DFT results

IrSbAs (P2_1/c), Ir vacancy, growth conditions most conducive to defect formation by r2SCAN with HSE06 band edges (remark: further charges may be stable) → formation energy for EF in the middle of the band gap 2.94 eV